{"formula": "IrOs2SbTe5", "sg": "Pnma, #62", "xc": "r²SCAN", "volume of the unit cell [Å³]": 851.0, "number of formula units Z": 4}